RbBS₂ in R3̄c, element: S, hole: whole / r2SCAN, with a whole hole / energy of the first inflection in the sulfur K-edge XANES in the full core-hole (FCH) approximation 2470.4 eV / S K-edge first-peak energy with a full core hole 2474.0 eV / cross-section σ at the first sulfur K-edge NEXAFS peak with a full 1s hole 0.167 Mb / S K-edge XAS energy at maximum intensity, E_max (FCH) 2474.0 eV